DFT results

TiVO₃ (space group R3c, rhombohedral), temperature: 300; Boltzmann equation in r2SCAN; average phonon broadening relative to mode frequency at 300 K from the BTE with the r2SCAN functional: 1.26 %; relative coherence contribution to the lattice thermal conductivity at 300 K (BTE, r2SCAN): 2.11 %
Y₃GaSe₂ (space group C2/m, monoclinic), temperature: 300, grain: 20; Boltzmann equation in r2SCAN; average phonon broadening relative to mode frequency at 300 K from the BTE with the r2SCAN functional: 0.45 %
Cs₂RbBi (space group P6₃/mmc, hexagonal), temperature: 300; Boltzmann equation in r2SCAN+rVV10; average phonon broadening relative to mode frequency at 300 K from the BTE with the r2SCAN functional: 9.19 %
MgCr₂O₄ (space group Fd-3m, cubic), temperature: 300; Boltzmann equation in r2SCAN; average phonon broadening relative to mode frequency at 300 K from the BTE with the r2SCAN functional: 0.46 %; relative coherence contribution to the lattice thermal conductivity at 300 K (BTE, r2SCAN): 1.39 %